Calculated properties

| Compound | Space group | Method | V(300 K) from r2SCAN+U including phonons [Å3/atom] |
|---|---|---|---|
| tetragonal MgNiO2 | #123 | r2SCAN+U, at 300 K with vibrations | 9.31 |